At the HSE level, KNiBr₃ (Pnma) shows a calculated smallest direct band-gap energy Eg,dir of 3.47 eV.